{"formula": "AgCdPO4", "sg": "I-4", "case": "with the lattice vectors of NaCdPO4", "xc": "evGW0@r2SCAN", "theoretical direct gap Eg,dir [eV]": 4.717}
{"formula": "ZnInAlO4", "sg": "Cmcm", "case": "point defect Mg_Al", "xc": "r2SCAN with HSE06 band edges", "remark": "further charges may be stable", "ZPL position for electron capture by a center of charge 0 [eV]": 1.94, "relaxation energy E_rel (electron capture, initial charge 0) [eV]": 1.03, "average phonon energy ⟨ħω⟩ for electron trapping at a defect of charge 0 [meV]": 51, "lower bound on the Huang–Rhys factor S for electron capture in charge state 0": 20.0, "classical energy barrier to non-radiative electron capture by the defect in charge state 0 [eV]": 0.20, "free-to-bound emission peak (radiative electron capture, initial q = 0) [eV]": 0.92}
{"formula": "TiGeO4", "sg": "P-42_1m", "xc": "HSE06 hybrid DFT", "theoretical Eg^dir [eV]": 3.26}
{"formula": "Sr2MgAs2", "sg": "Cmc2_1", "case": "300 K", "xc": "r2SCAN+rVV10", "upper cut-off frequency enclosing 50% of the integrated spectral thermal conductivity κ(ω) for 100 nm grains [cm⁻¹]": 56, "upper cut-off frequency enclosing 90% of the integrated spectral thermal conductivity κ(ω) for 100 nm grains [cm⁻¹]": 121}
{"formula": "Li2Y2Ge2Mo9O24", "sg": "R3m", "xc": "HSE06 hybrid DFT", "theoretical Eg^dir [eV]": 1.81}
{"formula": "ordered SrCd0.5Zn0.5OSe", "sg": "P3m1", "xc": "r2SCAN meta-GGA", "per-atom electron population of the occupied Se(4p) states": 5.3, "VBM-referenced center of mass of the occupied Se 4p partial DOS [eV]": -2.00}
{"formula": "Mo2CrGa", "sg": "Ama2", "xc": "r2SCAN meta-GGA", "fractional change in magnetic moment per fractional change in volume": 4.62, "K [GPa]": 188}
{"formula": "Pd8Au2P", "sg": "Immm", "xc": "r2SCAN meta-GGA", "average volume per atom [Å³/atom]": 15.6}